Calculated properties

Within DFT-r2SCAN, Ca₄La₂As₃O₂ (space group I4/mmm) is found to have an interband contribution to ε2 at 3 eV of 6.8 and an interband contribution to ε2 at 5 eV of 7.9.
Within DFT-r2SCAN, ThIn3 (space group Pm-3m) is found to have an interband contribution to ε2 at 3 eV of 7.2 and an interband contribution to ε2 at 5 eV of 11.
CaPd₆Al₄ (space group P6̄m2) was studied in DFT-r2SCAN, where its interband contribution to ε2 at 3 eV equals 10 and its interband contribution to ε2 at 5 eV equals 5.5.
Au₈Ge₂Bi (space group C2/m) was studied in DFT-r2SCAN, where its interband contribution to ε2 at 3 eV equals 10 and its interband contribution to ε2 at 5 eV equals 5.8.